## chromium carbide Cr₃C₂ in Cmcm
DFT-r2SCAN results
conventional cell volume (Z = 4): 183.0 Å³

## strontium calcium germanide SrCaGe in P6̄2m
PET-MAD-S 1.6 (machine-learned potential) results
conventional cell volume (Z = 3): 274.5 Å³

## LaMnAsSe in Pmmn
DFT-r2SCAN results
conventional cell volume (Z = 2): 202.2 Å³

## YbPtIn₂ intermetallic in Cmcm
DFT-r2SCAN results
conventional cell volume (Z = 4): 356.2 Å³

## Y₃PdAg₂ intermetallic in P4/mmm
MACE-MPA-0 (machine-learned potential) results
conventional cell volume: 141.2 Å³
number of formula units Z: 1

## Ti₂TaNbRu₄ intermetallic in P4/mmm
rev-vdW-DF2 results
conventional cell volume: 120.6 Å³
number of formula units Z: 1
volume per atom: 15.08 Å³

## TaS₂BrCl in P1̄
r2SCAN+rVV10 results
conventional cell volume (10 atoms): 229.8 Å³

## CdZn₃S₃Se in R3m
vdW-DF-cx results
conventional cell volume (hexagonal axes): 529.6 Å³
number of formula units Z: 3

## LiCu7Mo3O16(ClO4) in Pm
r2SCANh results
conventional cell volume: 416.6 Å³
number of formula units Z: 1

## strontium hafnium zirconium antimonide Sr₂HfZrSb₄ in P2/m
DFT-PBEsol results
conventional cell volume: 232.2 Å³
number of formula units Z: 1

## SiO₂ in C222₁
DFT-r2SCAN results
conventional cell volume: 357.1 Å³
number of formula units Z: 8

## vanadium manganese carbide V₃Mn₂C₄ in P3̄m1
DFT-r2SCAN results
conventional cell volume (9 atoms): 84.69 Å³
volume per atom: 9.410 Å³